Calculated properties

Within r²SCAN, CsLaS₂ (space group P6₃/mmc) is found to have a volume of the unit cell of 262.6 Å³ and a number of atoms in the cell of 8. Within GGA-PBE, MnCoPI (space group P3m1) is found to have a conventional cell volume (4 atoms) of 77.26 Å³. Within r²SCAN, Rb₂SbNbO₆ (space group Fm3̄m) is found to have a cell volume V (40 atoms) of 522.7 Å³ and a volume per atom of 13.07 Å³. In₂PSb (space group P3m1) was studied in revTPSS, where its unit-cell volume equals 121.1 Å³ and its number of formula units Z equals 1. Zr₂InZn₆ (space group P6/mmm) was studied in r²SCAN, where its volume of the unit cell (9 atoms) equals 155.7 Å³. MnCuSn₄ (space group P4/mcc) was studied in r²SCAN, where its cell volume V equals 248.6 Å³, its number of formula units Z equals 2 and its volume per atom equals 20.72 Å³. sodium carbide (space group Immm) was studied in GGA-PBEsol, where its conventional cell volume equals 139.9 Å³ and its number of atoms in the cell equals 8. WSi2 (space group P6/mmm) was studied in MACE-MPA-0 (machine-learned potential), where its cell volume equals 41.30 Å³ and its number of formula units Z equals 1. Within GGA-PBE, Ta3Nb3Ru2C4 (space group P-3m1) is found to have a conventional cell volume (12 atoms) of 157.4 Å³. Within r2SCAN+D3(BJ), BaSnO₂Te (space group P4/mmm) is found to have a conventional cell volume of 108.9 Å³, a number of atoms in the cell of 5 and a volume per atom of 21.78 Å³. ZrHg₃ (space group Pm3̄m) was studied in GGA-PBE, where its cell volume (4 atoms) equals 88.41 Å³ and its volume per atom equals 22.10 Å³. Within GGA-PBE, antifluorite magnesium germanide is found to have a conventional cell volume (Z = 4) of 276.1 Å³. HfTiGe₂O₈ (space group Cm) was studied in HSE, where its cell volume V equals 276.4 Å³, its number of atoms in the cell equals 24 and its volume per atom equals 11.52 Å³. Within r2SCAN+rVV10, Lu₂PoS₂ (space group Immm) is found to have a cell volume (10 atoms) of 285.8 Å³. Within r2SCAN+D4, AlBS₃ (space group P3̄1m) is found to have a unit-cell volume (10 atoms) of 176.3 Å³ and a volume per atom of 17.63 Å³. Within r²SCAN, Ca₄TeO₃ (space group Pm3̄m) is found to have a cell volume of 158.1 Å³, a number of formula units Z of 1 and a volume per atom of 19.76 Å³. Within r²SCAN, LuScO4 (space group Cm) is found to have a unit-cell volume of 137.1 Å³ and a number of formula units Z of 2. Within r²SCAN, In₂Ga₂NAs₃ (space group P3m1) is found to have a cell volume V of 180.9 Å³, a number of formula units Z of 1 and a volume per atom of 22.61 Å³. MoP4 (space group C2/c) was studied in GGA-PBE, where its unit cell volume (20 atoms) equals 328.6 Å³ and its volume per atom equals 16.43 Å³. Within r2SCAN+rVV10, FePtNi₄ (space group P2/m) is found to have a cell volume V of 69.36 Å³ and a number of atoms in the cell of 6. AgScO2 (space group P63/mmc) was studied in r²SCAN, where its volume of the unit cell equals 110.2 Å³ and its number of atoms in the cell equals 8. Within GGA-PBE, Sr₃BPO₃ (space group P6₃/mmc) is found to have a unit cell volume of 315.7 Å³, a number of atoms in the cell of 16 and a volume per atom of 19.73 Å³. Within r²SCAN, Li (space group Fm-3m) is found to have a conventional cell volume of 84.11 Å³, a number of atoms in the cell of 4 and a volume per atom of 21.03 Å³. Er₅Bi₂ (space group Cmcm) was studied in r2SCAN+rVV10, where its unit cell volume (Z = 4) equals 795.2 Å³. InGaPSb (space group R3m) was studied in MACE-MPA-0 (machine-learned potential), where its volume of the conventional unit cell (hexagonal axes, 12 atoms) equals 336.0 Å³ and its volume per atom equals 28.00 Å³. GaIn₅N₆ (space group Cm) was studied in GGA-PBE, where its unit cell volume equals 367.7 Å³, its number of formula units Z equals 2 and its volume per atom equals 15.32 Å³. V₇₂ZnGe₂₃N₂₄ (space group Fmm2) was studied in r²SCAN, where its unit-cell volume (Z = 4) equals 5650 Å³ and its volume per atom equals 11.77 Å³. NaFe(SeO₃)₂ (space group Pna2₁) was studied in r2SCAN+U, where its volume of the unit cell (40 atoms) equals 552.8 Å³. Within r²SCAN, Sr₂Pt₂Cd (space group Immm) is found to have a volume of the unit cell (Z = 2) of 248.9 Å³ and a volume per atom of 24.89 Å³. SiC3 (space group Imm2) was studied in GFN1-xTB (tight binding), where its unit cell volume equals 133.7 Å³ and its number of atoms in the cell equals 16. Within GGA-PBEsol, Sr₂Na₄Se₃S (space group Cm) is found to have a conventional cell volume of 528.3 Å³, a number of atoms in the cell of 20 and a volume per atom of 26.41 Å³. Within GGA-PBEsol, Pb₂Si₃C₃Sn₂ (space group R3m) is found to have a cell volume (hexagonal axes) of 558.8 Å³, a number of atoms in the cell of 30 and a volume per atom of 18.63 Å³.